Computed values

When LaNi4Ga (P-6m2, hexagonal) is calculated with r2SCAN meta-GGA, the elastic constant (C11) is 200 GPa, the elastic constant (C12) is 105 GPa, the elastic constant (C13) is 93.6 GPa, the elastic constant (C33) is 266 GPa and the elastic constant (C44) is 59.1 GPa.

When BaMn(PO4)ClF (P21/c, monoclinic) is calculated with r2SCAN+U, the elastic constant (C46) is -12.1 GPa.

We ran r2SCAN meta-GGA on SrCaY2S4 (P2/m, monoclinic) and found that its elastic constant (C44) is 65.0 GPa, its elastic constant (C55) is 65.0 GPa, its elastic constant (C66) is 51.2 GPa, its elastic constant (C15) is -22.2 GPa, its elastic constant (C25) is 21.9 GPa and its elastic constant (C35) is 0.2 GPa.

We ran r2SCAN meta-GGA on BaIr2Ga2 (Fddd, orthorhombic) and found that its elastic constant (C44) is 45.4 GPa, its elastic constant (C55) is 42.8 GPa and its elastic constant (C66) is 31.9 GPa.

We ran r2SCAN meta-GGA on MgTi2 (Cmcm, orthorhombic) and found that its elastic constant (C44) is 60.6 GPa, its elastic constant (C55) is 28.5 GPa and its elastic constant (C66) is 20.5 GPa.

When V2Rh5Ir (Amm2, orthorhombic) is calculated with r2SCAN meta-GGA, the elastic constant (C11) is 557 GPa, the elastic constant (C12) is 171 GPa, the elastic constant (C13) is 171 GPa, the elastic constant (C22) is 513 GPa, the elastic constant (C23) is 175 GPa and the elastic constant (C33) is 513 GPa.

We ran r2SCAN+rVV10 on ZrNiBi (Cmcm, orthorhombic) and found that its elastic constant (C11) is 165 GPa, its elastic constant (C12) is 18.4 GPa, its elastic constant (C13) is 74.9 GPa, its elastic constant (C22) is 62.4 GPa, its elastic constant (C23) is 20.8 GPa and its elastic constant (C33) is 113 GPa.

We ran r2SCAN meta-GGA on Co5Ni3 (I-4m2, tetragonal) and found that its elastic constant (C11) is 294 GPa, its elastic constant (C12) is 167 GPa, its elastic constant (C13) is 194 GPa, its elastic constant (C33) is 290 GPa, its elastic constant (C44) is 171 GPa and its elastic constant (C66) is 140 GPa.